Q: What does DFT (LDA) give for chalcopyrite silver aluminum selenide?
A: The mean electron mass is 0.12 m_e.

Task: estimate the r2SCAN+rVV10 result for Cs2H2Te (C2/c).
Answer: quadrupole coupling size (H) 0.214 MHz, highest NQR line (H) 0.161 MHz, field gradient Vzz (Te) -0.75 ×10²¹ V/m² and field gradient's asymmetry (Te) 0.23

Q: What does r2SCAN+rVV10 give for face-centered cubic Au(110)/cubic Rb2O(110), lattice match 3 (remark: this method failed a lab check: work of separation)?
A: The work of separation is 1.31 J/m².

Q: What does DFT-r2SCAN give for the strontium silver fluoride SrAgF5 (C2/c)?
A: The nearest neighbours (Ag–F) is 2.02 Å and the nearest neighbours (Sr–F) is 2.36 Å.

Task: estimate the derived from AMSET without the carriers' screening of phonons (r2SCAN's bands fitted to HSE06's, with spin-orbit coupling), and from the phonons' Boltzmann equation (r2SCAN+rVV10) result for InSbSi2Te6 (R3) (temperature: 300).
Answer: peak figure of merit with holes at 600 K for the lattice scaled from 300 K 0.69

Task: estimate the DFT-r2SCAN result for the Hf-Pt-Au compound Hf2Pt3Au (P4mm) (remark: metallic, and in good metals electrons carry most of the heat).
Answer: bulk over shear modulus 2.67, longitudinal sound speed 4.07 km/s, transverse sound speed 2.04 km/s, mean sound speed 2.29 km/s, Debye temperature 262 K and minimum lattice thermal conductivity 0.67 W/(m K)

Q: What does DFT-r2SCAN give for Sr3Zn4Ge4 (Immm)?
A: The permittivity at 633 nm (ε1) is 19 and the permittivity at 633 nm (ε2) is 25.

Q: What does r2SCAN with HSE06 band edges give for a VFe/β-Ga2O3(100) Schottky contact (remark: this method failed its lab check)?
A: The electron barrier is -0.01 eV and the hole barrier is 4.19 eV.

Q: What does DFT-PBEsol give for the Co-Zn-Ga compound Co9ZnGa2 (P4/mmm)?
A: The volume is 11.2 Å³/atom.

Q: What does r2SCAN+U give for CuCrTiO4 (Cm) (remark: the magnetic order is undecided)?
A: The largest atomic moment is 2.43 μB, the magnetisation is 0.00 T and the lead of parallel spins over the best other order is -19 meV per magnetic atom.

Q: What does AM05 give for the mercury lead oxide HgPbO3 (R3c)?
A: The energy of formation is -0.57 eV/atom.

Task: estimate the r2SCAN with HSE06 band edges result for H on O's site in bixbyite In2O3 (Ia-3) (in the growth that favours it most) (remark: further charges may be stable).
Answer: formation energy with Fermi level at valence band top (charge +1) -1.39 eV and formation energy with Fermi level at valence band top (charge 0) 1.18 eV

Q: What does HSE06 + SOC give for positive charge carriers (holes) in strontium cadmium arsenide Sr2CdAs2 (Cmc21)?
A: The highest power factor over relaxation time (300 K) is 4.7 ×10¹⁰ W/(m K² s), the highest power factor over relaxation time (600 K) is 15 ×10¹⁰ W/(m K² s) and the highest power factor over relaxation time (900 K) is 27 ×10¹⁰ W/(m K² s).

Task: estimate the mTASK result for the potassium sodium phosphide K2NaP (F-43m).
Answer: hole mass (harmonic mean over directions) 1.351 m_e

Q: What does r2SCAN shifted to the HSE06 gap give for the potassium calcium cadmium fluoride KCaCd2F8 (Pmmm)?
A: The calculated onset above band gap is 0.34 eV, the onset of direct absorption at 10 per μm is 5.42 eV, the direct absorption at 589 nm is 0.00 per μm and the efficiency of an ideal solar cell 0.5 μm thick by direct absorption is 5.2 %.

Q: What does r2SCAN+rVV10 give for the cesium nickel plutonium selenide CsNiPu2Se4 (Cmcm)?
A: The band centre from the Fermi level (filled shells, Pu 5f) is -0.99 eV, the electrons per atom (filled shells, Se 4p) is 4.6 and the band centre from the Fermi level (filled shells, Se 4p) is -3.30 eV.